Simulation summary

Q: What does PBEsol, harmonic give for Ta2N3 in P-4m2 (element: N, at: M)?
A: The upper bound over lower bound of the lowest phononic bandgap from DFT-PBEsol (taken as 1 without a gap) is 1.58, the ZPE (PBEsol) is 77.7 meV/atom, the vibrational entropy at 298 K (PBEsol) is 83.0 J/(mol K), the constant-volume heat capacity at 298 K (PBEsol, harmonic approximation) is 87.5 J/(mol K), the lowest phonon frequency at the M point (PBEsol, negative values denote imaginary modes) is 147 1/cm and the N-projected mean phonon frequency from PBEsol is 578 1/cm.

Q: What does PBEsol, harmonic give for NaBe13 in Fm-3c (element: Na)?
A: The upper bound over lower bound of the lowest phononic bandgap from DFT-PBEsol (taken as 1 without a gap) is 1.02, the ZPE (PBEsol) is 89.0 meV/atom, the vibrational entropy at 298 K (PBEsol) is 151 J/(mol K), the constant-volume heat capacity at 298 K (PBEsol, harmonic approximation) is 227 J/(mol K), the Na-projected mean phonon frequency from PBEsol is 197 1/cm and the PBEsol rms displacement of Na along one axis at 298 K is 0.096 Å.

Q: What does PBEsol, harmonic give for ThOsBr in P-3m1?
A: The upper bound over lower bound of the lowest phononic bandgap from DFT-PBEsol (taken as 1 without a gap) is 1, the ZPE (PBEsol) is 16.7 meV/atom and the vibrational entropy at 298 K (PBEsol) is 145.8 J/(mol K).

Task: estimate the PBEsol, harmonic result for Rh2BeH2 in I4/mmm (element: H).
Answer: upper bound over lower bound of the lowest phononic bandgap from DFT-PBEsol (taken as 1 without a gap) 1.47, ZPE (PBEsol) 73.0 meV/atom, vibrational entropy at 298 K (PBEsol) 94.5 J/(mol K), PBEsol mean vibrational frequency of hydrogen atoms 623 1/cm, mean force constant of H (PBEsol) 25 N/m and PBEsol rms displacement of H along one axis at 0 K 0.1713 Å

Q: What does PBEsol, harmonic give for ZrGeSi in Cmcm (element: Ge)?
A: The upper bound over lower bound of the lowest phononic bandgap from DFT-PBEsol (taken as 1 without a gap) is 1, the ZPE (PBEsol) is 40.2 meV/atom, the vibrational entropy at 298 K (PBEsol) is 81.3 J/(mol K), the constant-volume heat capacity at 298 K (PBEsol, harmonic approximation) is 67.8 J/(mol K), the Ge-projected mean phonon frequency from PBEsol is 166 1/cm and the PBEsol rms displacement of Ge along one axis at 298 K is 0.071 Å.

Task: estimate the PBEsol, harmonic result for ThScIn2Sn4 in P4/mmm (element: Sc).
Answer: upper bound over lower bound of the lowest phononic bandgap from DFT-PBEsol (taken as 1 without a gap) 1, ZPE (PBEsol) 18.1 meV/atom, vibrational entropy at 298 K (PBEsol) 368.0 J/(mol K), constant-volume heat capacity at 298 K (PBEsol, harmonic approximation) 195.2 J/(mol K), Sc-projected mean phonon frequency from PBEsol 119 1/cm and PBEsol rms displacement of Sc along one axis at 298 K 0.144 Å

Q: What does PBEsol, harmonic give for LiTiAs in Pnma?
A: The upper bound over lower bound of the lowest phononic bandgap from DFT-PBEsol (taken as 1 without a gap) is 1.09, the ZPE (PBEsol) is 51.2 meV/atom and the vibrational entropy at 298 K (PBEsol) is 69.3 J/(mol K).

Q: What does PBEsol, harmonic give for WNiB2 in Pnma (element: Ni)?
A: The upper bound over lower bound of the lowest phononic bandgap from DFT-PBEsol (taken as 1 without a gap) is 1.13, the ZPE (PBEsol) is 74.3 meV/atom, the vibrational entropy at 298 K (PBEsol) is 72.0 J/(mol K), the Ni-projected mean phonon frequency from PBEsol is 257 1/cm, the mean force constant of Ni (PBEsol) is 261 N/m and the PBEsol rms displacement of Ni along one axis at 0 K is 0.0355 Å.

Task: estimate the PBEsol, harmonic result for KCdP in P63/mmc (element: K).
Answer: upper bound over lower bound of the lowest phononic bandgap from DFT-PBEsol (taken as 1 without a gap) 1.65, ZPE (PBEsol) 26.1 meV/atom, vibrational entropy at 298 K (PBEsol) 120.0 J/(mol K), constant-volume heat capacity at 298 K (PBEsol, harmonic approximation) 71.1 J/(mol K), K-projected mean phonon frequency from PBEsol 105 1/cm and PBEsol rms displacement of K along one axis at 298 K 0.149 Å

Task: estimate the PBEsol, harmonic result for Cs2CaThO4 in Pnnm (element: Th).
Answer: upper bound over lower bound of the lowest phononic bandgap from DFT-PBEsol (taken as 1 without a gap) 1, ZPE (PBEsol) 39.2 meV/atom, vibrational entropy at 298 K (PBEsol) 249.6 J/(mol K), constant-volume heat capacity at 298 K (PBEsol, harmonic approximation) 179.2 J/(mol K), Th-projected mean phonon frequency from PBEsol 125 1/cm and PBEsol rms displacement of Th along one axis at 298 K 0.072 Å

Task: estimate the PBEsol, harmonic result for BaIn2Pb2 in I4/mmm (element: Ba).
Answer: upper bound over lower bound of the lowest phononic bandgap from DFT-PBEsol (taken as 1 without a gap) 1.38, ZPE (PBEsol) 13.5 meV/atom, vibrational entropy at 298 K (PBEsol) 277.0 J/(mol K), constant-volume heat capacity at 298 K (PBEsol, harmonic approximation) 123.0 J/(mol K), Ba-projected mean phonon frequency from PBEsol 48 1/cm and PBEsol rms displacement of Ba along one axis at 298 K 0.184 Å

Task: estimate the PBEsol, harmonic result for NaBeAs in P63/mmc (element: Na).
Answer: upper bound over lower bound of the lowest phononic bandgap from DFT-PBEsol (taken as 1 without a gap) 1.29, ZPE (PBEsol) 47.9 meV/atom, vibrational entropy at 298 K (PBEsol) 82.8 J/(mol K), Na-projected mean phonon frequency from PBEsol 147 1/cm, mean force constant of Na (PBEsol) 31 N/m and PBEsol rms displacement of Na along one axis at 0 K 0.0726 Å